Compound & Space group & System & Method & Result \\
\hline
hexagonal Hf$_3$Ti & P6$_3$/mmc & - & r²SCAN & single-crystal elastic constant C11 188 GPa; single-crystal elastic constant C12 74.2 GPa; single-crystal elastic constant C13 69.0 GPa; single-crystal elastic constant C33 198 GPa; single-crystal elastic constant C44 57.4 GPa \\
(001)-oriented monoclinic Ca$_2$Ag$_3$Au surface & Cm & Ag termination above CaAg and, on the other side, Ag termination above CaAu & r²SCAN & average surface energy of the two slab faces 0.77 J m-2; mean tensile surface stress averaged over in-plane directions 0.4 N/m \\